Computed values

Within DFT (r2SCAN), the neodymium iron gallium sulfide Nd₃FeGaS₇ in P6₃, no. 173 (remark: 4f levels left out) is found to have a formation energy relative to the convex hull of 0.0 meV/atom, a crystallographic density Dx of 4.92 g/cc and a net magnetic moment excluding 4f moments of 0.00 μB per formula unit.
Within DFT (r2SCAN), the barium yttrium oxide Ba₂Y₂O₅ in P4/mmm, no. 123 is found to have a formation energy relative to the convex hull of 103 meV/atom, an E_coh per atom of 6.25 eV per atom and a crystallographic density Dx of 5.46 g/cc.
Within DFT (r2SCAN), Tb2ZrS5 in Pnma (remark: 4f levels left out) is found to have a formation energy relative to the convex hull of 0.0 meV/atom and a crystallographic density Dx of 5.77 g/cc.
C22H27Cl2NPb in C2 was studied in r2SCAN+rVV10, where its formation energy relative to the convex hull equals 192 meV/atom, its E_coh per atom equals 4.66 eV per atom, its crystallographic density Dx equals 1.83 g/cc and its formation enthalpy with spin-orbit coupling equals -0.067 eV per atom.
the copper scandium tin selenide CuScSnSe₃ in P2₁/m, no. 11 was studied in DFT (r2SCAN), where its formation energy relative to the convex hull equals 37 meV/atom, its E_coh per atom equals 4.11 eV per atom, its crystallographic density Dx equals 5.68 g/cc and its formation enthalpy with spin-orbit coupling equals -0.982 eV per atom.
SbSe₂ in Cm, no. 8 was studied in r2SCAN+rVV10, where its formation energy relative to the convex hull equals 87 meV/atom, its E_coh per atom equals 2.89 eV per atom, its crystallographic density Dx equals 5.55 g/cc and its formation enthalpy with spin-orbit coupling equals -0.150 eV per atom.
Within r2SCAN+rVV10, RbMg₄Sb₂As in P4/mmm, no. 123 is found to have a formation energy relative to the convex hull of 31 meV/atom, an E_coh per atom of 2.76 eV per atom, a crystallographic density Dx of 3.62 g/cc and a formation enthalpy with spin-orbit coupling of -0.664 eV per atom.
Within r2SCAN+rVV10, C6H12F6O8S4Sr in C2/c is found to have a formation energy relative to the convex hull of 265 meV/atom, an E_coh per atom of 4.20 eV per atom and a crystallographic density Dx of 2.19 g/cc.
Within r2SCAN+rVV10, C₁₀H₆CdN₁₂ in I4₁/amd, no. 141 is found to have a formation energy relative to the convex hull of 261 meV/atom, an E_coh per atom of 5.04 eV per atom and a crystallographic density Dx of 2.00 g/cc.
Within r2SCAN+rVV10, C₁₂H₁₄Cl₂Te in P-1, no. 2 is found to have a formation energy relative to the convex hull of 174 meV/atom, an E_coh per atom of 4.55 eV per atom, a crystallographic density Dx of 1.81 g/cc and a formation enthalpy with spin-orbit coupling of -0.050 eV per atom.
Eu2Si2O7 in Pnma was studied in DFT (r2SCAN), where its formation energy relative to the convex hull equals 8 meV/atom, its E_coh per atom equals 6.21 eV per atom and its crystallographic density Dx equals 5.30 g/cc. When Eu2Si2O7 (type E (orthorhombic)) is measured, the density is 5.22 g/cm³ (powder, 293 K, pycnometer).
Rb2CePd3F12 in R-3m was studied in DFT (r2SCAN), where its formation energy relative to the convex hull equals 108 meV/atom, its E_coh per atom equals 4.01 eV per atom and its crystallographic density Dx equals 4.51 g/cc.
Within r2SCAN+rVV10, Ba₂IClF₂ in P4mm, no. 99 is found to have a formation energy relative to the convex hull of 25 meV/atom, an E_coh per atom of 4.95 eV per atom, a crystallographic density Dx of 4.95 g/cc and a formation enthalpy with spin-orbit coupling of -3.443 eV per atom.
Within r2SCAN+U, Na2BaU2O7 in I4/mmm is found to have a formation energy relative to the convex hull of 4 meV/atom and a crystallographic density Dx of 6.71 g/cc.
Within DFT (r2SCAN), the manganese aluminum chromium selenide Mn₂AlCr₃Se₈ in R-3m, no. 166 is found to have a formation energy relative to the convex hull of 7 meV/atom, an E_coh per atom of 3.83 eV per atom and a crystallographic density Dx of 5.06 g/cc.
Na₂FeU₂(C₂O₄)₆·4H₂O in P-1, no. 2 was studied in r2SCAN+U, where its formation energy relative to the convex hull equals 45 meV/atom and its crystallographic density Dx equals 3.34 g/cc.
Within DFT (r2SCAN), the lithium calcium gallium fluoride LiCaGaF₆ in P-31c, no. 163 is found to have a formation energy relative to the convex hull of 0.0 meV/atom, an E_coh per atom of 4.75 eV per atom and a crystallographic density Dx of 3.53 g/cc.
Within r2SCAN+rVV10, YSc2In3Se6 in C2/m is found to have a formation energy relative to the convex hull of 40 meV/atom, an E_coh per atom of 4.48 eV per atom and a crystallographic density Dx of 5.31 g/cc.
Within r2SCAN+U, the barium lutetium neptunium oxide Ba₂LuNpO₆ in Fm-3m, no. 225 is found to have a formation energy relative to the convex hull of 0.0 meV/atom and a crystallographic density Dx of 8.04 g/cc.
Na5CuO2Te in P4/mmm was studied in DFT (r2SCAN), where its formation energy relative to the convex hull equals 0.0 meV/atom, its E_coh per atom equals 3.14 eV per atom, its crystallographic density Dx equals 3.06 g/cc and its formation enthalpy with spin-orbit coupling equals -1.223 eV per atom.
Within r2SCAN+U, CoNpF6 in C2/m is found to have a formation energy relative to the convex hull of 47 meV/atom, a crystallographic density Dx of 4.97 g/cc and a formation enthalpy with spin-orbit coupling of -3.338 eV per atom.
the potassium lithium titanium arsenide K₂LiTiAs₂ in Ibam, no. 72 was studied in r2SCAN+rVV10, where its formation energy relative to the convex hull equals 0.0 meV/atom, its E_coh per atom equals 3.26 eV per atom and its crystallographic density Dx equals 3.11 g/cc.
Cs5AuI4 in I4/m was studied in r2SCAN+rVV10, where its formation energy relative to the convex hull equals 61 meV/atom, its E_coh per atom equals 2.80 eV per atom, its crystallographic density Dx equals 4.18 g/cc and its formation enthalpy with spin-orbit coupling equals -1.422 eV per atom.
the ytterbium americium oxide YbAmO₄ in R-3m, no. 166 was studied in DFT (r2SCAN) (remark: Three compounds that might be among its lowest competing phases, Yb5Am5O19 (structure by analogy, space group P1, with 29 atoms in its primitive cell), Yb5Am5O19 (structure by analogy, space group Cm, with 29 atoms in its primitive cell) and Yb6Am3O17 (structure by analogy, space group C2, with 26 atoms in its primitive cell), went uncalculated, so the energy above the hull may be too low), where its formation energy relative to the convex hull equals 0.0 meV/atom.
K2Rh2GeO6 in C2/m was studied in DFT (r2SCAN), where its formation energy relative to the convex hull equals 0.0 meV/atom, its E_coh per atom equals 4.54 eV per atom and its crystallographic density Dx equals 5.19 g/cc.
Within DFT (r2SCAN), Li₂CdSiO₄ in Pmn2₁, no. 31 is found to have a formation energy relative to the convex hull of 0.0 meV/atom, an E_coh per atom of 4.92 eV per atom and a crystallographic density Dx of 4.15 g/cc.
Within r2SCAN+U, the calcium zirconium molybdenum oxide Ca₂ZrMoO₆ in P2₁/c, no. 14 is found to have a formation energy relative to the convex hull of 8 meV/atom and a crystallographic density Dx of 4.84 g/cc.
the lithium magnesium silicide Li₂Mg₃Si₂ in R3m, no. 160 was studied in DFT (r2SCAN), where its formation energy relative to the convex hull equals 11 meV/atom, its E_coh per atom equals 2.75 eV per atom and its crystallographic density Dx equals 1.86 g/cc.
Within r2SCAN+rVV10, C₁₈H₁₃Cl₂N₃OS in P-1, no. 2 is found to have a formation energy relative to the convex hull of 333 meV/atom, an E_coh per atom of 5.07 eV per atom and a crystallographic density Dx of 1.63 g/cc.
Within DFT (r2SCAN), SrSiH₆ in R-3m, no. 166 is found to have a formation energy relative to the convex hull of 6 meV/atom, an E_coh per atom of 2.83 eV per atom and a crystallographic density Dx of 2.59 g/cc.
Within r2SCAN+rVV10, the cesium lead scandium bromide CsPb₂ScBr₈ in P-1, no. 2 is found to have a formation energy relative to the convex hull of 30 meV/atom, an E_coh per atom of 3.44 eV per atom, a crystallographic density Dx of 4.99 g/cc and a formation enthalpy with spin-orbit coupling of -1.476 eV per atom.
Within r2SCAN+U, the thallium neptunium oxide Tl₂Np₂O₇ in C2/m, no. 12 is found to have a formation energy relative to the convex hull of 28 meV/atom and a crystallographic density Dx of 8.48 g/cc.